Simulation summary

AgAuS (C2/c, monoclinic) was studied in r2SCAN+rVV10, where its total magnetic moment per formula unit equals 0.00 μB.